DFT results

Formula  Symmetry  Functional  Result
Ac$_2$GeI$_2$  P$\bar{3}$m1, trigonal  r2SCAN+rVV10  ΔE$_{hull}$ 0.0 meV per atom; cohesive energy E$_c$ 4.39 eV per atom; D$_{calc}$ 6.27 g/cm3; ΔE$_f$ with SOC -1.451 eV per atom
Ag$_2$HgSnF$_8$  P2/m, monoclinic  DFT-r2SCAN  electron m* at 5° relative to [101] 0.44 m₀; effective electron mass in the b direction 0.62 m₀; [10$\bar{1}$]-direction electron mass 0.67 m₀
TaNiP$_8$  P$\bar{3}$1c, trigonal  DFT-r2SCAN  Ta-5d N(E$_F$) per eV per Ta atom 1.60; Ni-3d N(E$_F$) per eV per Ni atom 0.24; P-3p N(E$_F$) per eV per P atom 0.18
BaSr$_2$ZrAl$_2$O$_9$  P$\bar{3}$m1, trigonal  HSE12+SOC  computed band gap 0.00 eV